First-principles data

We ran r²SCAN+rVV10 on Bi₆TaO₁₂ (R3̄, #148) and found that its optical transmission window width above the lowest-energy plasmon is 0.00 eV, its hyperbolic window width ΔE is 0.24 eV, its C* is 4, its lightness L* is 48, its red–green coordinate a* is -2 and its CIE 1976 colour parameter b* is -4.